First-principles data

| compound | symmetry | functional | result |
|---|---|---|---|
| La$_3$SbTe$_2$ | Immm | r²SCAN+rVV10 | calculated band gap 0.00 eV |
| Ta$_6$WRh | I4/mmm | r²SCAN | states at the Fermi level per eV per atom of its element (Ta 5d) 0.49; states at the Fermi level per eV per atom of its element (W 5d) 0.42; states at the Fermi level per eV per atom of its element (Rh 4d) 0.48 |